Calculated properties

[r²SCAN+SOC] AgCu2Ir8Pt (Imm2): cell volume (24 atoms) = 340.7 Å³